With DFT (r2SCAN), we obtain for BiCd$_2$HfO$_6$ (R3) a bismuth 6s occupation number per atom of 1.5, a band center ε_6s − E$_F$ of occupied Bi states of -8.92 eV, a bismuth 6p occupation number per atom of 1.2, a band center ε_6p − E$_F$ of occupied Bi states of -4.93 eV, a cadmium 4d occupation number per atom of 9.9 and a band center ε_4d − E$_F$ of occupied Cd states of -7.58 eV.